Calculated properties

## orthorhombic YCuO3 in Pbcm
r2SCAN+U results
calculated minimum direct energy gap: 1.55 eV

## rhombohedral Lu6WO12 in R-3
r2SCAN results
energy to create one oxygen vacancy on a crystal facet: 5.93 eV